First-principles data

## CuInSn2 (R3m)
r2SCAN results
Fermi-level DOS including spin-orbit effects: 0.34 per eV per atom